Calculated properties

- Rb2SrUTe4 in P2/m: r2SCAN+rVV10 minimum U–Te interatomic distance 3.04 angstrom, minimum Sr–Te interatomic distance 3.30 angstrom, minimum Rb–Te interatomic distance 3.56 angstrom